Crystal  Symmetry  Case  Theory  Remark  Result
IrTaO4 (iridium tantalum oxide)  I41md, #109  -  GGA-PBEsol  -  E_f -1.90 eV per atom
Y2PdSi3  Imm2  -  r²SCAN  -  average Bader volume per Y atom 15.5 Å3; average Bader volume per Pd atom 23.6 Å3; average Bader volume per Si atom 20.6 Å3
BaSrCrRuO6  P63mc, #186  -  r²SCAN  -  calculated band gap 0.84 eV
θ-Al2O3  C2/m  Ga on Al's site next to N on O's site  PBE0  -  (3+/1+) CTL above the VBM 0.41 eV; (1+/0) CTL above the VBM 1.71 eV; (0/1-) CTL above the VBM 3.00 eV
PdGeO4  C2/m, #12  O-site F, Wyckoff 4i, x = 0.11, y = 0, z = 0.38, at equilibrium with the decomposition phases  r2SCAN+rVV10 with HSE06 band edges  further charges may be stable  formation energy at the VBM for charge state +1 -1.20 eV; formation energy at the VBM for charge state 0 0.83 eV; formation energy at the VBM for charge state -1 4.01 eV
Ag2GeTeO6  R3  -  r²SCAN  -  EFG Vzz (Ge) 1.34 ×10²¹ V/m²; electric field gradient asymmetry η at the germanium nucleus 0.00; Ge quadrupolar coupling constant CQ (absolute value) 6.36 MHz; highest zero-field quadrupole resonance frequency of the Ge nuclei 1.06 MHz; EFG Vzz (Te) 3.37 ×10²¹ V/m²; electric field gradient asymmetry η at the tellurium nucleus 0.00
intermetallic MoCo5  Cmmm, #65  -  DFT-LDA  -  net magnetization 0.67 μB per atom
Mg4ZnHgO6 (magnesium zinc mercury oxide)  C2/m, #12  -  HSE  -  E_f -2.03 eV per atom
intermetallic MnAu2Zn5  I4/mmm, #139  -  r²SCAN  -  bare plasma frequency ωpl 5.39 eV; rms band velocity at the Fermi level 7.69 ×10⁵ m/s; ρ0λ product 14.0 ×10⁻¹⁶ Ω m²; smallest intraband plasma frequency 3.40 eV; largest intraband plasma frequency 6.15 eV; ρλ along the most favorable axis 11.1 ×10⁻¹⁶ Ω m²
Rb4IrO4 (rubidium iridium oxide)  C2/m, #12  -  HSE  -  atomic volume 21.9 Å^3/atom
SrGa2B2O7  Cmcm, #63  -  r²SCAN  -  specific heat cv at 298 K 0.542 kJ/(kg K)
Fe3AlInSi3 (iron aluminum indium silicide)  P-1, #2  (001)-plane biaxial strain: -1%  GW (G₀W₀@HSE06)  doubtful  calculated minimum direct band gap 1.226 eV